* TaTcIrAl [F-43m, no. 216]: HSE06 calculated band-gap energy 0.31 eV